{"formula": "MgCu₄Ag", "sg": "F4̄3m, #216", "xc": "r2SCAN meta-GGA", "number of electrons in occupied 3d states per Cu atom": 9.8, "copper 3d band centre (filled states only, Fermi level at zero) [eV]": -3.03, "number of electrons in occupied 4d states per Ag atom": 9.9, "silver 4d band centre (filled states only, Fermi level at zero) [eV]": -5.13}
{"formula": "ThCr2Si2-type BaPd₂As₂", "xc": "vdW-DF3-opt2", "mean atomic volume [Å³ per atom]": 21.1}
{"formula": "Cmc21 Ca3Ti2O7(100) on Fd-3m Si(100)", "xc": "r2SCAN+rVV10 with HSE06 band edges", "valence band lineup (Ca₃Ti₂O₇ measured from Si) [eV]": -3.03, "conduction band lineup (Ca₃Ti₂O₇ measured from Si) [eV]": -0.113}
{"formula": "Sc₃CuAu₂In₃", "sg": "P6̄2m, #189", "xc": "r2SCAN meta-GGA", "mean atoms-in-molecules (AIM) basin volume for Sc [Å³]": 11.8, "mean atoms-in-molecules (AIM) basin volume for Cu [Å³]": 17.2, "mean atoms-in-molecules (AIM) basin volume for Au [Å³]": 28.3, "mean atoms-in-molecules (AIM) basin volume for In [Å³]": 22.4}
{"formula": "Ga₂NP", "sg": "P3m1, #156", "xc": "BEEF-vdW", "remark": "without LO-TO splitting", "highest optical phonon frequency at Γ [cm^-1]": 597}
{"formula": "SnS", "sg": "P6₃mc, #186", "xc": "r2SCAN+rVV10", "CIELAB lightness": 67, "CIELAB red-green coordinate a*": -2, "CIELAB b*": 0.00, "metric chroma C*ab": 2}
{"formula": "HoMoB₄", "sg": "Pbam, #55", "case": "at 600 K", "xc": "r2SCAN meta-GGA", "intragrain lattice thermal conductivity along a for a grain size of 100 nm [W/mK]": 6.7, "lattice contribution to the thermal conductivity along b within one grain of size 100 nm [W/mK]": 5.9, "c-axis lattice thermal conductivity of a single 100 nm grain [W/mK]": 7.0}
{"formula": "Cs6Te2SeS", "sg": "P3", "case": "on the lattice of Fr6Te2SeS", "xc": "HSE06 hybrid DFT", "mean distance to the closest neighbouring atom [angstrom]": 3.416, "average distance from the Cs site to the atoms in its nearest-neighbour shell [angstrom]": 4.208}
{"formula": "TaAl₃", "sg": "I4/mmm, #139", "xc": "r2SCAN meta-GGA", "mean atomic volume [Å³ per atom]": 15.7}
{"formula": "Bi₈Ga₁₄TiRuO₃₆", "sg": "P2, #3", "xc": "the Bethe-Salpeter equation (on r2SCAN's bands)", "BSE binding energy of the lowest singlet exciton [eV]": 0.887, "singlet–triplet energy gap ΔEST [meV]": 123.5}
{"formula": "Ni₃CoF₈", "sg": "C222, #21", "case": "at 300 K", "xc": "r2SCAN+U", "phonon frequency at 50% of cumulative κ_lat (grain size 100 nm) [cm^-1]": 73, "phonon frequency at 90% of cumulative κ_lat (grain size 100 nm) [cm^-1]": 191}
{"formula": "Ag₅Mn₂Cl₁₂", "sg": "C2/m, #12", "xc": "r2SCAN+U", "mean atomic volume [Å³ per atom]": 23.7}
{"formula": "NH₄Fe(HCO₂)Cl₂", "sg": "C2/c, #15", "xc": "r2SCAN+U+rVV10 and HSE06", "remark": "has imaginary modes", "ε(0)": 5.8}
{"formula": "Cs₃SbSe₄", "sg": "Pnma, #62", "xc": "HSE06 hybrid DFT", "calculated Eg [eV]": 2.55}
{"formula": "Ba₂Sn₇", "sg": "R3̄m, #166", "xc": "r2SCAN meta-GGA", "reflectivity for light of wavelength 450 nm [%]": 67, "reflectivity for light of wavelength 550 nm [%]": 72, "reflectivity for light of wavelength 633 nm [%]": 75, "reflectivity for light of wavelength 650 nm [%]": 76}
{"formula": "Mg₂Ir₅AlB₂", "sg": "P4/mbm, #127", "case": "neutral Cᵢ, 40-atom cell", "xc": "r2SCAN meta-GGA", "maximum host-atom displacement [angstrom]": 0.401}